Crystal; Symmetry; Method; Result
Ca2CoRu3Si4; P-4m2; DFT (r2SCAN); "EFG Vzz (Ca) -3.13 ×10²¹ V/m²; electric field gradient asymmetry η at the calcium nucleus 0.08; absolute value of the nuclear quadrupole coupling constant of calcium 3.09 MHz; max. NQR freq. (Ca) 0.662 MHz; EFG Vzz (Co) -2.33 ×10²¹ V/m²; electric field gradient asymmetry η at the cobalt nucleus 0.00"
monoclinic Ti5NbC4; C2/m, no. 12; DFT (r2SCAN); "EFG Vzz (Nb) -3.38 ×10²¹ V/m²; electric field gradient asymmetry η at the niobium nucleus 0.03; absolute value of the nuclear quadrupole coupling constant of niobium 26.2 MHz; max. NQR freq. (Nb) 4.36 MHz"
Ni12Zn3Ga; P4/mmm; DFT (r2SCAN); "EFG Vzz (Ga) -0.32 ×10²¹ V/m²; electric field gradient asymmetry η at the gallium nucleus 0.00; absolute value of the nuclear quadrupole coupling constant of gallium 1.33 MHz; max. NQR freq. (Ga) 0.667 MHz"
tetragonal CaPtSi3; I4mm, no. 107; DFT (r2SCAN); "EFG Vzz (Ca) 1.26 ×10²¹ V/m²; electric field gradient asymmetry η at the calcium nucleus 0.00; absolute value of the nuclear quadrupole coupling constant of calcium 1.24 MHz; max. NQR freq. (Ca) 0.266 MHz"
rhombohedral AgBiS2 (silver bismuth sulphide); R-3m, no. 166; r²SCAN+rVV10; "EFG Vzz (Ag) -22.5 ×10²¹ V/m²; electric field gradient asymmetry η at the silver nucleus 0.00; EFG Vzz (Bi) 3.43 ×10²¹ V/m²; electric field gradient asymmetry η at the bismuth nucleus 0.00; absolute value of the nuclear quadrupole coupling constant of bismuth 35.0 MHz; max. NQR freq. (Bi) 5.84 MHz"
hexagonal Sc3Rh3GeAs2; P-62m, no. 189; DFT (r2SCAN); "EFG Vzz (Sc) -1.09 ×10²¹ V/m²; electric field gradient asymmetry η at the scandium nucleus 0.12; absolute value of the nuclear quadrupole coupling constant of scandium 5.80 MHz; max. NQR freq. (Sc) 1.24 MHz; EFG Vzz (Rh) 0.91 ×10²¹ V/m²; electric field gradient asymmetry η at the rhodium nucleus 0.26"
La2Pd3P; Fmmm; DFT (r2SCAN); "EFG Vzz (P) -3.04 ×10²¹ V/m²; electric field gradient asymmetry η at the phosphorus nucleus 0.05"
orthorhombic Sr2Sn2Bi; Cmmm, no. 65; r²SCAN+rVV10; "EFG Vzz (Bi) 106 ×10²¹ V/m²; electric field gradient asymmetry η at the bismuth nucleus 0.14; absolute value of the nuclear quadrupole coupling constant of bismuth 1078 MHz; max. NQR freq. (Bi) 179 MHz"
Pt2GaSi2; P63/mmc; DFT (r2SCAN); "EFG Vzz (Ga) 5.93 ×10²¹ V/m²; electric field gradient asymmetry η at the gallium nucleus 0.00; absolute value of the nuclear quadrupole coupling constant of gallium 24.5 MHz; max. NQR freq. (Ga) 12.3 MHz; EFG Vzz (Si) -0.92 ×10²¹ V/m²; electric field gradient asymmetry η at the silicon nucleus 0.00"
rhombohedral RuRh2Pt; R-3m, no. 166; DFT (r2SCAN); "EFG Vzz (Ru) 1.37 ×10²¹ V/m²; electric field gradient asymmetry η at the ruthenium nucleus 0.00; absolute value of the nuclear quadrupole coupling constant of ruthenium 15.2 MHz; max. NQR freq. (Ru) 4.57 MHz; EFG Vzz (Rh) 1.09 ×10²¹ V/m²; electric field gradient asymmetry η at the rhodium nucleus 0.00"
orthorhombic LuPd2Si; Pnma, no. 62; DFT (r2SCAN); "EFG Vzz (Lu) -9.05 ×10²¹ V/m²; electric field gradient asymmetry η at the lutetium nucleus 0.84; absolute value of the nuclear quadrupole coupling constant of lutetium 764 MHz; max. NQR freq. (Lu) 151 MHz; EFG Vzz (Pd) -5.50 ×10²¹ V/m²; electric field gradient asymmetry η at the palladium nucleus 0.66"
rhombohedral Y4RhZn2Al; R-3m, no. 166; DFT (r2SCAN); "EFG Vzz (Al) -0.75 ×10²¹ V/m²; electric field gradient asymmetry η at the aluminum nucleus 0.00; absolute value of the nuclear quadrupole coupling constant of aluminum 2.64 MHz; max. NQR freq. (Al) 0.793 MHz"
monoclinic K4Mo2O6S2·3H2O; C2/c, no. 15; DFT (r2SCAN); "EFG Vzz (Mo) -4.21 ×10²¹ V/m²; electric field gradient asymmetry η at the molybdenum nucleus 0.66; absolute value of the nuclear quadrupole coupling constant of molybdenum 2.24 MHz; max. NQR freq. (Mo) 0.628 MHz; EFG Vzz (S) 4.24 ×10²¹ V/m²; electric field gradient asymmetry η at the sulfur nucleus 0.21"
BaPt2SnSb; P21/m; DFT (r2SCAN); "EFG Vzz (Ba) -3.32 ×10²¹ V/m²; electric field gradient asymmetry η at the barium nucleus 0.81; absolute value of the nuclear quadrupole coupling constant of barium 18.9 MHz; max. NQR freq. (Ba) 10.5 MHz; EFG Vzz (Sn) 5.92 ×10²¹ V/m²; electric field gradient asymmetry η at the tin nucleus 0.87"
tetragonal AcRhSiN; P4/nmm, no. 129; DFT (r2SCAN); "EFG Vzz (Ac) -21.9 ×10²¹ V/m²; electric field gradient asymmetry η at the actinium nucleus 0.00; EFG Vzz (Rh) 1.87 ×10²¹ V/m²; electric field gradient asymmetry η at the rhodium nucleus 0.00; EFG Vzz (Si) -2.01 ×10²¹ V/m²; electric field gradient asymmetry η at the silicon nucleus 0.00"
Mg2VO4; I41/amd; r²SCAN+U; "EFG Vzz (Mg) -0.47 ×10²¹ V/m²; electric field gradient asymmetry η at the magnesium nucleus 0.95; absolute value of the nuclear quadrupole coupling constant of magnesium 2.24 MHz; max. NQR freq. (Mg) 0.598 MHz; EFG Vzz (V) 8.80 ×10²¹ V/m²; electric field gradient asymmetry η at the vanadium nucleus 0.00"
SnVF2; C2/m; r²SCAN+U+rVV10; "EFG Vzz (F) -3.80 ×10²¹ V/m²; electric field gradient asymmetry η at the fluorine nucleus 0.12"
tetragonal La2ScRh3Sb4; P-4m2, no. 115; DFT (r2SCAN); "EFG Vzz (La) 2.84 ×10²¹ V/m²; electric field gradient asymmetry η at the lanthanum nucleus 0.29; absolute value of the nuclear quadrupole coupling constant of lanthanum 14.1 MHz; max. NQR freq. (La) 3.01 MHz; EFG Vzz (Sc) 0.51 ×10²¹ V/m²; electric field gradient asymmetry η at the scandium nucleus 0.00"
rhombohedral Ti3Ta3Ir2; R32, no. 155; DFT (r2SCAN); "EFG Vzz (Ti) 2.43 ×10²¹ V/m²; electric field gradient asymmetry η at the titanium nucleus 0.07; absolute value of the nuclear quadrupole coupling constant of titanium 14.5 MHz; max. NQR freq. (Ti) 3.10 MHz; EFG Vzz (Ta) 33.9 ×10²¹ V/m²; electric field gradient asymmetry η at the tantalum nucleus 0.02"
trigonal Ta3V8Mo; P3m1, no. 156; DFT (r2SCAN); "EFG Vzz (Mo) 1.05 ×10²¹ V/m²; electric field gradient asymmetry η at the molybdenum nucleus 0.00; absolute value of the nuclear quadrupole coupling constant of molybdenum 0.559 MHz; max. NQR freq. (Mo) 0.168 MHz"
LiBa2AgO4; P4/mmm; DFT (r2SCAN); "EFG Vzz (Ba) -14.8 ×10²¹ V/m²; electric field gradient asymmetry η at the barium nucleus 0.33; absolute value of the nuclear quadrupole coupling constant of barium 84.4 MHz; max. NQR freq. (Ba) 42.9 MHz; EFG Vzz (O) 14.7 ×10²¹ V/m²; electric field gradient asymmetry η at the oxygen nucleus 0.33"
orthorhombic Nb4Cr3Ru; Pmmm, no. 47; DFT (r2SCAN); "EFG Vzz (Ru) 4.57 ×10²¹ V/m²; electric field gradient asymmetry η at the ruthenium nucleus 0.05; absolute value of the nuclear quadrupole coupling constant of ruthenium 50.9 MHz; max. NQR freq. (Ru) 15.3 MHz"
tetragonal LaNiRhB2C; I-4m2, no. 119; DFT (r2SCAN); "EFG Vzz (La) 9.53 ×10²¹ V/m²; electric field gradient asymmetry η at the lanthanum nucleus 0.00; absolute value of the nuclear quadrupole coupling constant of lanthanum 47.5 MHz; max. NQR freq. (La) 10.2 MHz; EFG Vzz (Ni) 4.42 ×10²¹ V/m²; electric field gradient asymmetry η at the nickel nucleus 0.00"
orthorhombic YbPd2Si; Pnma, no. 62; DFT (r2SCAN); "EFG Vzz (Pd) 6.82 ×10²¹ V/m²; electric field gradient asymmetry η at the palladium nucleus 0.81; absolute value of the nuclear quadrupole coupling constant of palladium 109 MHz; max. NQR freq. (Pd) 29.7 MHz; EFG Vzz (Si) 1.77 ×10²¹ V/m²; electric field gradient asymmetry η at the silicon nucleus 0.42"